Computed values

BaRhIrO6 [P312, no. 149] by r²SCAN → modulus of rigidity 33.9 GPa, Young's modulus of elasticity 91.0 GPa, Poisson's ratio (μ) 0.34, calculated density 6.54 g/cm3, bulk modulus B 82.4 GPa, A^U 1.7